DFT results

At the PET-MAD-S 1.6 (machine-learned potential) level, Ni2Se3 (R-3, #148) (-1% biaxial strain in the (0001) plane) shows a total energy per atom referenced to zero strain of 1.594 meV atom⁻¹ and a mean in-plane stress σ∥ (positive = tensile) of -1.458 GPa. According to PBEsol, MgZn3Se2Te2 (P3m1) (-1.2% biaxial strain in the (0001) plane) has a total energy per atom referenced to zero strain of 2.320 meV atom⁻¹ and a mean in-plane stress σ∥ (positive = tensile) of -1.202 GPa. At the PBEsol level, LiNaB2C2 (P-6m2, #187) (+3% uniaxial strain along [0001]) shows a total energy per atom referenced to zero strain of 4.472 meV atom⁻¹ and a uniaxial normal stress (compression negative) of 5.758 GPa. At the r2SCAN level, In3Ga3PAs5 (R3) (-0.5% uniaxial strain along [0001]) shows a total energy per atom referenced to zero strain of 0.345 meV atom⁻¹ and a uniaxial normal stress (compression negative) of -0.737 GPa. According to r2SCAN, RuTaSb (F-43m, #216) (+2.4% uniaxial strain along [001]) has a total energy per atom referenced to zero strain of 6.675 meV atom⁻¹ and a uniaxial normal stress (compression negative) of 4.601 GPa. According to MACE-MPA-0 (machine-learned potential), TaK3SeTe3 (R3m, #160) (+1.6% uniaxial strain along [1-100]) has a total energy per atom referenced to zero strain of 0.340 meV atom⁻¹ and a uniaxial normal stress (compression negative) of 0.184 GPa. According to r²SCAN+D3(BJ), AuAgN4Te2 (P-1, #2) (+0.75% uniaxial strain along [010]) has a total energy per atom referenced to zero strain of 0.049 meV atom⁻¹ and a uniaxial normal stress (compression negative) of 0.049 GPa. According to MACE-MPA-0 (machine-learned potential), chalcopyrite CuGaTe2 (I-42d) (+1.5% uniaxial strain along [001]) has a total energy per atom referenced to zero strain of 0.794 meV atom⁻¹ and a uniaxial normal stress (compression negative) of 0.598 GPa. At the r2SCAN level, GaB3Sb2As2 (Cm, #8) (+2% uniaxial strain along [010]) shows a total energy per atom referenced to zero strain of 3.979 meV atom⁻¹ and a uniaxial normal stress (compression negative) of 3.451 GPa. At the PBEsol level, Rb2LiIrBr6 (P-3m1) (-1.2% biaxial strain in the (11-20) plane) shows a total energy per atom referenced to zero strain of 0.684 meV atom⁻¹ and a mean in-plane stress σ∥ (positive = tensile) of -0.316 GPa. At the r²SCAN+D3(BJ) level, Cs2PoI6 (Fm-3m) (+4.5% biaxial strain in the (110) plane) shows a total energy per atom referenced to zero strain of 12.59 meV atom⁻¹ and a mean in-plane stress σ∥ (positive = tensile) of 0.869 GPa. At the SevenNet-0 (machine-learned potential) level, AlGa3P4 (P-4m2, #115) (-0.75% biaxial strain in the (001) plane) shows a total energy per atom referenced to zero strain of 0.669 meV atom⁻¹ and a mean in-plane stress σ∥ (positive = tensile) of -0.689 GPa.